Computed values

1. BaRbBr3 (Pnma): r²SCAN+rVV10 shifted to the HSE06 gap refractive index at long wavelengths 1.74, electronic permittivity 3.02, refractive index at 589 nm 1.77, birefringence at long wavelengths 0.010, birefringence at 589 nm 0.011, Abbe number 35
2. Y2ErHoN4 (P2/m): r²SCAN shifted to the HSE06 gap refractive index at long wavelengths 2.95, electronic permittivity 8.71, refractive index at 589 nm 3.00, birefringence at long wavelengths 0.000, birefringence at 589 nm 0.002, onset of direct absorption at 1 per μm 1.39 eV
3. K2Se2S (Cmc2_1): r²SCAN+rVV10 shifted to the HSE06 gap refractive index at long wavelengths 2.18, electronic permittivity 4.73, refractive index at 589 nm 2.54, birefringence at long wavelengths 0.569, birefringence at 589 nm 0.985, onset of direct absorption at 1 per μm 2.07 eV
4. thallium bismuth ditelluride (R-3m): r²SCAN+rVV10 shifted to the HSE06 gap refractive index at long wavelengths 4.82, electronic permittivity 23.2, refractive index at 589 nm 7.83, birefringence at long wavelengths 0.002, birefringence at 589 nm 0.210, onset of direct absorption at 1 per μm 1.07 eV
5. GdCs3Sb2O6 (P-3m1): r²SCAN shifted to the HSE06 gap refractive index at long wavelengths 1.89, electronic permittivity 3.58, refractive index at 589 nm 1.95, birefringence at long wavelengths 0.073, birefringence at 589 nm 0.087, Abbe number 22
6. TlCoInCl6 (C2): r²SCAN+U+rVV10 shifted to the HSE06 gap refractive index at long wavelengths 1.84, electronic permittivity 3.38, refractive index at 589 nm 1.88, birefringence at long wavelengths 0.010, birefringence at 589 nm 0.011, Abbe number 29
7. K2PbO3 (Pnma): r²SCAN shifted to the HSE06 gap refractive index at long wavelengths 1.88, electronic permittivity 3.53, refractive index at 589 nm 1.97, birefringence at long wavelengths 0.084, birefringence at 589 nm 0.113, onset of direct absorption at 1 per μm 2.80 eV
8. PdBi2SrO6 (R3): r²SCAN shifted to the HSE06 gap refractive index at long wavelengths 2.54, electronic permittivity 6.44, refractive index at 589 nm 2.83, birefringence at long wavelengths 0.098, birefringence at 589 nm 0.175, onset of direct absorption at 1 per μm 2.30 eV
9. Cs3AlO3 (P21/c): r²SCAN shifted to the HSE06 gap refractive index at long wavelengths 1.75, electronic permittivity 3.07, refractive index at 589 nm 1.78, birefringence at long wavelengths 0.031, birefringence at 589 nm 0.037, Abbe number 31
10. BiCdI (P21/m): r²SCAN+rVV10 shifted to the HSE06 gap refractive index at long wavelengths 3.11, electronic permittivity 9.69, refractive index at 589 nm 4.07, birefringence at long wavelengths 0.238, birefringence at 589 nm 1.162, onset of direct absorption at 1 per μm 1.53 eV
11. WLiKS4 (P2_1/m): r²SCAN+rVV10 shifted to the HSE06 gap refractive index at long wavelengths 2.29, electronic permittivity 5.26, refractive index at 589 nm 2.50, birefringence at long wavelengths 0.084, birefringence at 589 nm 0.130, onset of direct absorption at 1 per μm 2.83 eV
12. K2SiO3 (P21/c): r²SCAN shifted to the HSE06 gap refractive index at long wavelengths 1.54, electronic permittivity 2.37, refractive index at 589 nm 1.55, birefringence at long wavelengths 0.012, birefringence at 589 nm 0.012, Abbe number 64 [lab value: K2SiO3 (phase not stated): refractive index 1.528 (at 589 nm, greatest principal value, 298 K)]
13. orthorhombic SiSe2 (Ibam): r²SCAN+rVV10 shifted to the HSE06 gap refractive index at long wavelengths 2.28, electronic permittivity 5.21, refractive index at 589 nm 2.39, birefringence at long wavelengths 0.257, birefringence at 589 nm 0.284, Abbe number 17
14. AuFe2RbCl8 (P-1): r²SCAN+U+rVV10 shifted to the HSE06 gap refractive index at long wavelengths 1.85, electronic permittivity 3.41, refractive index at 589 nm 1.94, birefringence at long wavelengths 0.087, birefringence at 589 nm 0.105, onset of direct absorption at 1 per μm 2.75 eV
15. LuO2H2Cl (P2_1/m): r²SCAN+rVV10 shifted to the HSE06 gap refractive index at long wavelengths 1.83, electronic permittivity 3.35, refractive index at 589 nm 1.85, birefringence at long wavelengths 0.072, birefringence at 589 nm 0.075, Abbe number 56
16. TlS2O6F2 (P-3): r²SCAN+rVV10 shifted to the HSE06 gap refractive index at long wavelengths 1.72, electronic permittivity 2.98, refractive index at 589 nm 1.80, birefringence at long wavelengths 0.076, birefringence at 589 nm 0.181, onset of direct absorption at 1 per μm 1.39 eV
17. NpCa2LiN4 (I4/mmm): r²SCAN shifted to the HSE06 gap refractive index at long wavelengths 2.91, electronic permittivity 8.47, refractive index at 589 nm 3.11, birefringence at long wavelengths 0.451, birefringence at 589 nm 0.467, onset of direct absorption at 1 per μm 1.56 eV
18. InMnTeO6 (Pc): r²SCAN+U shifted to the HSE06 gap refractive index at long wavelengths 2.11, electronic permittivity 4.45, refractive index at 589 nm 2.24, birefringence at long wavelengths 0.114, birefringence at 589 nm 0.103, onset of direct absorption at 1 per μm 2.73 eV
19. TiAg3TlTe4 (P-43m): r²SCAN+rVV10 shifted to the HSE06 gap refractive index at long wavelengths 2.83, electronic permittivity 8.04, refractive index at 589 nm 3.49, onset of direct absorption at 1 per μm 2.20 eV, calculated onset above band gap 0.32 eV, onset of direct absorption at 10 per μm 2.41 eV
20. Bi3SbTe6 (R-3m): r²SCAN+rVV10 shifted to the HSE06 gap refractive index at long wavelengths 5.23, electronic permittivity 27.3, refractive index at 589 nm 6.72, birefringence at long wavelengths 0.298, birefringence at 589 nm 1.397, onset of direct absorption at 1 per μm 0.96 eV
21. FeNaK2O3 (Cmme): r²SCAN+U shifted to the HSE06 gap refractive index at long wavelengths 1.75, electronic permittivity 3.06, refractive index at 589 nm 1.80, birefringence at long wavelengths 0.028, birefringence at 589 nm 0.030, Abbe number 21
22. Cu3Sr2O4I2 (I4/mmm): r²SCAN shifted to the HSE06 gap refractive index at long wavelengths 2.12, electronic permittivity 4.50, refractive index at 589 nm 2.31, birefringence at long wavelengths 0.345, birefringence at 589 nm 0.558, onset of direct absorption at 1 per μm 2.69 eV
23. MgTlCsBr6 (P312): r²SCAN+rVV10 shifted to the HSE06 gap refractive index at long wavelengths 1.86, electronic permittivity 3.46, refractive index at 589 nm 1.96, birefringence at long wavelengths 0.054, birefringence at 589 nm 0.098, Abbe number 7.9
24. NH4MnF3 (Pnma): r²SCAN+U shifted to the HSE06 gap refractive index at long wavelengths 1.50, electronic permittivity 2.24, refractive index at 589 nm 1.51, birefringence at long wavelengths 0.008, birefringence at 589 nm 0.008, Abbe number 78 [lab value: NH4MnF3 (cubic perovskite, Pm-3m): refractive index 1.493 (visible range)]